DFT results

Formula  Symmetry  Case  Functional  Result
Mg₂CaAsP  #156  T = 600 K  r²SCAN  lattice contribution to the thermal conductivity parallel to a 3.1 W m⁻¹ K⁻¹; lattice thermal conductivity along the b axis 3.1 W m⁻¹ K⁻¹; c-axis lattice thermal conductivity 2.2 W m⁻¹ K⁻¹
Cd₃Mg₂Se₅  #119  (101) surface  r²SCAN  E_surf 0.51 J m-2